Task: estimate the MACE-MPA-0 (machine-learned potential) result for CdZnMg2Te4 (I-4).
Answer: unit-cell volume 541.5 Å³, number of formula units Z 2 and volume per atom 33.84 Å³

Q: What does MACE-MPA-0 (machine-learned potential) give for CuInTe2 (R3m)?
A: The unit-cell volume (hexagonal axes) is 374.0 Å³ and the number of formula units Z is 3.

Q: What does PBEsol give for Sr2ZrSnO6 (P4/mmm)?
A: The volume of the conventional unit cell (10 atoms) is 137.6 Å³.

Task: estimate the r²SCAN+U result for NiCs3Cl5 (C2/m).
Answer: cell volume V 1236 Å³ and number of atoms in the cell 36

Task: estimate the r²SCAN+rVV10 result for Ca2SrLi2Ge2Te4Se2 (R-3m).
Answer: volume of the unit cell (hexagonal axes, 39 atoms) 1053 Å³

Q: What does PBEsol give for Bi4Zn2Sr2CaBa (Cm)?
A: The volume of the unit cell is 653.8 Å³ and the number of formula units Z is 2.

Task: estimate the r²SCAN result for Rh3MnZr4 (Im-3m).
Answer: unit cell volume (16 atoms) 276.2 Å³ and volume per atom 17.26 Å³

Q: What does r²SCAN+U give for NiFeF6 (P4/mmm)?
A: The cell volume is 109.0 Å³ and the number of atoms in the cell is 8.